Computed values

Task: estimate the r²SCAN result for Li2TeS in #8 (remark: doubtful: the cell and its end members may not have kept one structure).
Answer: excess enthalpy over a mechanical mixture of P-1 LiS and P-1 LiTe 37.80 meV atom⁻¹